Computed values

perovskite MgGeO3 (space group Pnma) by LAK -> threshold energy for strong absorption (10 per micrometer) 5.146 eV, optical reflectance for 589 nm light 9.240 %, RI at 589 nm 1.873, optical constant k at λ = 589 nm 0.000, RI at 193 nm 2.114, optical constant k at λ = 193 nm 0.307 [experiment: MgGeO3 (phase not stated): refractive index = 1.755 (at 589 nm, middle principal value)]
MnSe (space group P-3m1), -2% biaxial strain in the (0001) plane by r2SCAN+rVV10 -> threshold energy for strong absorption (10 per micrometer) 2.454 eV, optical reflectance for 589 nm light 26.54 %, RI at 589 nm 3.108, optical constant k at λ = 589 nm 0.221, RI at 193 nm 2.394, optical constant k at λ = 193 nm 1.463 [experiment: unstrained MnSe (Fm-3m): refractive index = 2.83 (extrapolated to infinite wavelength)]
tetragonal Br6 Cd1 Cs2 Pd1 (space group I4/mmm) by r2SCAN -> threshold energy for strong absorption (10 per micrometer) 1.178 eV, RI at 589 nm 2.490, optical constant k at λ = 589 nm 0.284, RI at 193 nm 2.123, optical constant k at λ = 193 nm 0.518
CsPbI3 (space group Cmcm), +1.6% biaxial strain in the (001) plane by B3LYP -> threshold energy for strong absorption (10 per micrometer) 3.746 eV, optical reflectance for 589 nm light 13.93 %, RI at 589 nm 2.191, optical constant k at λ = 589 nm 0.000, RI at 193 nm 1.062, optical constant k at λ = 193 nm 0.909 [experiment: unstrained CsPbI3 (phase not stated): refractive index = 2.46 (at 435 nm)]
cubic Li9 N1 Te3 (space group Pm-3m) by r2SCAN -> threshold energy for strong absorption (10 per micrometer) 4.037 eV, optical reflectance for 589 nm light 17.91 %, RI at 589 nm 2.467, optical constant k at λ = 589 nm 0.000, RI at 193 nm 2.015, optical constant k at λ = 193 nm 2.301
CuAu-ordered copper indium disulfide (space group P-4m2), [110] axis strained uniaxially by +0.5% by r2SCAN -> threshold energy for strong absorption (10 per micrometer) 1.924 eV, optical reflectance for 589 nm light 26.11 %, RI at 589 nm 2.914, optical constant k at λ = 589 nm 0.673, RI at 193 nm 2.109, optical constant k at λ = 193 nm 1.998 [experiment: unstrained CuInS2 (chalcopyrite, I-42d): refractive index = 2.6]
orthorhombic B3 N2 P1 (space group Fmm2), P = 2 GPa by PBE0 -> threshold energy for strong absorption (10 per micrometer) 3.932 eV, optical reflectance for 589 nm light 17.87 %, RI at 589 nm 2.465, optical constant k at λ = 589 nm 0.000, RI at 193 nm 1.834, optical constant k at λ = 193 nm 0.831
4H-stannic sulfide (space group P6_3mc) by mTASK -> threshold energy for strong absorption (10 per micrometer) 4.013 eV, optical reflectance for 589 nm light 17.93 %, RI at 589 nm 2.469, optical constant k at λ = 589 nm 0.000, RI at 193 nm 2.650, optical constant k at λ = 193 nm 0.870 [experiment: SnS2 (P-3m1): refractive index = 2.16 (at 589 nm, least principal value)]
tetragonal ordered Hf0.25Zr0.75O2 (space group I-42m) by MN15-L -> threshold energy for strong absorption (10 per micrometer) 5.289 eV, optical reflectance for 589 nm light 14.49 %, RI at 589 nm 2.229, optical constant k at λ = 589 nm 0.000, RI at 193 nm 2.957, optical constant k at λ = 193 nm 0.733
T-yttrium orthoniobate, biaxial ε∥ = +2%, (001) plane by LC-ωPBE -> threshold energy for strong absorption (10 per micrometer) 11.24 eV, optical reflectance for 589 nm light 7.761 %, RI at 589 nm 1.772, optical constant k at λ = 589 nm 0.000, RI at 193 nm 1.877, optical constant k at λ = 193 nm 0.000
NiAs-type baria (space group P6_3/mmc), -2.4% biaxial strain in (11-20), no Poisson relaxation by PBEsol -> threshold energy for strong absorption (10 per micrometer) 3.727 eV, optical reflectance for 589 nm light 16.48 %, RI at 589 nm 2.367, optical constant k at λ = 589 nm 0.000, RI at 193 nm 2.429, optical constant k at λ = 193 nm 1.032 [experiment: unstrained BaO (rock-salt, Fm-3m): refractive index = 1.98 (at 589 nm)]
monoclinic Ca1 Mg1 N3 P1 (space group Cm), superlattice with 2/2 periodicity by RS-DDH (remark: doubtful: differences from other cells or methods may come from unequal k-meshes, smearings or other settings) -> threshold energy for strong absorption (10 per micrometer) 5.989 eV
orthorhombic Cu1 Na1 Se1 (space group Cmme), biaxial ε∥ = -1%, (001) plane by DD-r2SCANH -> threshold energy for strong absorption (10 per micrometer) 4.515 eV, optical reflectance for 589 nm light 13.90 %, RI at 589 nm 2.189, optical constant k at λ = 589 nm 0.000, RI at 193 nm 1.975, optical constant k at λ = 193 nm 1.634
orthorhombic ordered In0.25Al0.75As0.25Sb0.75 (space group Amm2) by TM -> threshold energy for strong absorption (10 per micrometer) 2.015 eV, optical reflectance for 589 nm light 39.98 %, RI at 589 nm 4.352, optical constant k at λ = 589 nm 0.600, RI at 193 nm 0.804, optical constant k at λ = 193 nm 2.229
triclinic O12 Se4 Te1 Ti1 (space group P-1) by mBEEF -> threshold energy for strong absorption (10 per micrometer) 3.281 eV, optical reflectance for 589 nm light 16.92 %, RI at 589 nm 2.397, optical constant k at λ = 589 nm 0.002, RI at 193 nm 1.901, optical constant k at λ = 193 nm 1.256
tetragonal La2 O5 Se2 Sn2 (space group I4/mmm) by B3PW91 -> threshold energy for strong absorption (10 per micrometer) 2.908 eV, optical reflectance for 589 nm light 18.83 %, RI at 589 nm 2.524, optical constant k at λ = 589 nm 0.138, RI at 193 nm 2.550, optical constant k at λ = 193 nm 0.958
InAlCl6 (space group C2) by HSE06+D3 -> threshold energy for strong absorption (10 per micrometer) 5.650 eV, optical reflectance for 589 nm light 7.921 %, RI at 589 nm 1.783, optical constant k at λ = 589 nm 0.000, RI at 193 nm 2.047, optical constant k at λ = 193 nm 0.356
CaZnCdSeO6 (space group R3), on the lattice of CaZnCdTeO6 by B3PW91 (remark: doubtful: a control may not isolate what it is meant to, or may not be quite as described) -> threshold energy for strong absorption (10 per micrometer) 4.373 eV
trigonal Ag1 F3 Li2 (space group P-3m1), P = 3 GPa by LDA -> threshold energy for strong absorption (10 per micrometer) 3.709 eV, optical reflectance for 589 nm light 9.796 %, RI at 589 nm 1.911, optical constant k at λ = 589 nm 0.000, RI at 193 nm 1.343, optical constant k at λ = 193 nm 0.568
monoclinic Br6 Ge2 Sn1 (space group C2/m) by rSCAN -> threshold energy for strong absorption (10 per micrometer) 3.268 eV, optical reflectance for 589 nm light 20.78 %, RI at 589 nm 2.676, optical constant k at λ = 589 nm 0.000, RI at 193 nm 1.270, optical constant k at λ = 193 nm 2.284
rhombohedral ordered PbS0.2Te0.8 (space group R-3m) by HSE06 -> threshold energy for strong absorption (10 per micrometer) 1.723 eV, optical reflectance for 589 nm light 60.11 %, RI at 589 nm 6.870, optical constant k at λ = 589 nm 2.638, RI at 193 nm 1.185, optical constant k at λ = 193 nm 1.256
orthorhombic Bi1 O9 Pb2 Sc1 Sn2 (space group Cmmm) by HSE06 -> threshold energy for strong absorption (10 per micrometer) 3.816 eV, optical reflectance for 589 nm light 18.49 %, RI at 589 nm 2.509, optical constant k at λ = 589 nm 0.000, RI at 193 nm 2.381, optical constant k at λ = 193 nm 1.529
hexagonal Cl2 I1 Li1 (space group P6_3/mmc), P = 1 GPa by N12-SX -> threshold energy for strong absorption (10 per micrometer) 4.564 eV, optical reflectance for 589 nm light 12.00 %, RI at 589 nm 2.060, optical constant k at λ = 589 nm 0.003, RI at 193 nm 1.045, optical constant k at λ = 193 nm 1.204